Calculated properties

Compound & Space group & Method & Spin-orbit-corrected formation energy per atom [eV atom⁻¹] & D(E_F) with spin-orbit interaction [per eV per atom] \\
\hline
Cs2CmNb2O7 & Cmcm & DFT (r2SCAN) & -2.804 & 0.08 \\